First-principles data

According to r2SCAN+rVV10, tetragonal BaTlI3 (P4/nmm) has a density of 5.58 g/cm³, an energy above competing phases of 35 meV/atom and a cohesive energy of 3.30 eV/atom.

At the r2SCAN+rVV10 level, triclinic Ca(H2PO4)2·H2O (P-1) shows a net magnetic moment of 0.0 μB per atom.

According to r2SCAN+rVV10, rhombohedral ErKTe2 (R-3m) has a density of 5.59 g/cm³ and an energy above competing phases of -156 meV/atom.

According to DFT-PBE, cubic ReLaN3 (Pm-3m) has a volume of 12 Å³ per atom.

Measurements on ZrO2 (tetragonal, P42/nmc) find a smallest direct gap of 5.87 eV (film, nanostructure, 5 nm layers in Al2O3 nanolaminate, Al2O3 absorption subtracted, optical transmission and reflection). According to rVV10, ZrO2 (P42/nmc) (+3% biaxial strain in the (001) plane) has a calculated smallest direct gap of 3.495 eV.

According to DFT (r2SCAN), hexagonal CoV5B12 (P6/mmm) has a volume of 8 Å³ per atom.

At the hybrid DFT (HSE06) level, Sr2SnSe4 (I41/a) shows a calculated least direct gap of 2.97 eV.

According to r2SCAN+rVV10, tetragonal ZnCdMg2O4 (P4/mmm) has a calculated band gap of 0.8 eV.

According to MACE-MPA-0 (machine-learned potential), tetragonal Al2Ge (I4/mcm) has a formation energy of 0.1 eV per atom.

According to DFT-PBEsol, HfNbCSi (P4/mmm) has a density of 8.871 g/cm³, a mean distance to the nearest neighbour of 2.422 Å, a lattice constant a of 3.470 Å, a lattice constant c of 4.844 Å and a mean distance from the Nb site to its 6 nearest neighbours of 2.443 Å.

At the DFT (r2SCAN) level, tetragonal Sn2InSr (P4/mmm) shows a net magnetic moment of 0.0 μB per atom.

At the PET-OMAD-S (machine-learned potential) level, rhombohedral rubidium indium diselenide (R-3m) shows a lowest optical phonon at the zone centre (negative if imaginary) of 63.95 cm⁻¹.